- KInO2 (R-3m): optPBE-vdW volume of the conventional unit cell (hexagonal axes, Z = 3) 211.0 Å³, volume per atom 17.58 Å³
- Mg₄PdPtAg₂ (#123): r²SCAN+rVV10 volume of the conventional unit cell (8 atoms) 132.0 Å³, volume per atom 16.50 Å³
- TcOsSb₄ (#10): r2SCAN volume of the conventional unit cell 132.4 Å³, number of formula units Z 1
- UNi₅Al₂ (#139): r2SCAN (remark: doubtful) volume of the conventional unit cell 207.3 Å³, number of formula units Z 2, volume per atom 12.95 Å³
- Sc5InN6 (Cmmm): SevenNet-l3i5 (machine-learned potential) volume of the conventional unit cell 282.9 Å³, number of atoms in the cell 24
- Na3TaSe2S2 (Fmm2): AM05 volume of the conventional unit cell 978.4 Å³, number of atoms in the cell 32
- NiAl₅ (#164): PET-OMat-S (machine-learned potential) volume of the conventional unit cell (Z = 1) 90.38 Å³
- wurtzite HgS: Stillinger-Weber (force field) volume of the conventional unit cell 100.5 Å³, number of atoms in the cell 4